AlZn2CuS4 (I-42m), free carriers (electrons) by HSE06 + spin-orbit coupling -> maximum power factor divided by relaxation time at 600 K with a Seebeck coefficient magnitude of at least 100 μV/K 5.3 ×10¹⁰ W/(m K² s), maximum power factor divided by relaxation time at 900 K with a Seebeck coefficient magnitude of at least 100 μV/K 11 ×10¹⁰ W/(m K² s)
Rb2SrP2O7 (C2/c), electrons by HSE06 + spin-orbit coupling -> maximum PF/τ at 300 K 2.9 ×10¹⁰ W/(m K² s), maximum PF/τ at 600 K 8.3 ×10¹⁰ W/(m K² s), maximum PF/τ at 900 K 14 ×10¹⁰ W/(m K² s)
Zn3Ti2O7 (Cmc21), holes by r2SCAN + spin-orbit coupling -> maximum PF/τ at 300 K 12 ×10¹⁰ W/(m K² s), maximum PF/τ at 600 K 23 ×10¹⁰ W/(m K² s), maximum PF/τ at 900 K 26 ×10¹⁰ W/(m K² s)
BeZnTe2 (Pmn2_1), free carriers (electrons) by r2SCAN + spin-orbit coupling -> maximum PF/τ at 300 K 16 ×10¹⁰ W/(m K² s), maximum PF/τ at 600 K 57 ×10¹⁰ W/(m K² s), maximum PF/τ at 900 K 110 ×10¹⁰ W/(m K² s)
SiO2 (R-3), free carriers (electrons) by HSE06 + spin-orbit coupling -> maximum PF/τ at 300 K 3.3 ×10¹⁰ W/(m K² s), maximum PF/τ at 600 K 9.2 ×10¹⁰ W/(m K² s), maximum PF/τ at 900 K 17 ×10¹⁰ W/(m K² s)
zircon-type NbBO4, free carriers (electrons) by r2SCAN + spin-orbit coupling -> maximum PF/τ at 300 K 17 ×10¹⁰ W/(m K² s), maximum PF/τ at 600 K 32 ×10¹⁰ W/(m K² s), maximum PF/τ at 900 K 37 ×10¹⁰ W/(m K² s)
ordered Hf0.5Ti0.5O2 (P1), holes in the valence band by HSE06 + spin-orbit coupling -> maximum PF/τ at 300 K 11 ×10¹⁰ W/(m K² s), maximum PF/τ at 600 K 24 ×10¹⁰ W/(m K² s), maximum PF/τ at 900 K 30 ×10¹⁰ W/(m K² s)
ordered AlSb0.5As0.5 (I-42d), holes in the valence band by r2SCAN + spin-orbit coupling -> maximum PF/τ at 300 K 7.8 ×10¹⁰ W/(m K² s), maximum PF/τ at 600 K 27 ×10¹⁰ W/(m K² s), maximum PF/τ at 900 K 53 ×10¹⁰ W/(m K² s)
AuRbCl4 (C2/c), holes in the valence band by HSE06 + spin-orbit coupling (remark: The holes are so heavy that they may hop rather than move in bands, which the calculation assumes) -> maximum PF/τ at 300 K 13 ×10¹⁰ W/(m K² s), maximum PF/τ at 600 K 15 ×10¹⁰ W/(m K² s), maximum PF/τ at 900 K 15 ×10¹⁰ W/(m K² s)
C26H32N4O8Zn (P-1), free carriers (electrons) by r2SCAN + spin-orbit coupling -> maximum PF/τ at 300 K 6.7 ×10¹⁰ W/(m K² s), maximum PF/τ at 600 K 9.0 ×10¹⁰ W/(m K² s), maximum PF/τ at 900 K 9.1 ×10¹⁰ W/(m K² s)
HfSrTeO6 (P-31c), holes in the valence band by HSE06 + spin-orbit coupling -> maximum PF/τ at 300 K 10 ×10¹⁰ W/(m K² s), maximum PF/τ at 600 K 12 ×10¹⁰ W/(m K² s), maximum PF/τ at 900 K 13 ×10¹⁰ W/(m K² s)
Al3AgAs2Te2 (P-4m2), holes in the valence band by r2SCAN + spin-orbit coupling (remark: The undoped crystal's own electrons and holes change the coefficient by 10 μV/K or more up to 10¹⁸ per cm³ at 900 K, and the second set's often at heavier doping and lower temperature too. Those values hang on the gap, and on giving electrons and holes the same relaxation time. r2SCAN usually makes a gap too narrow. HSE06 gives these bands a gap of 1.46 eV) -> maximum PF/τ at 300 K 34 ×10¹⁰ W/(m K² s), maximum PF/τ at 600 K 54 ×10¹⁰ W/(m K² s), maximum PF/τ at 900 K 64 ×10¹⁰ W/(m K² s)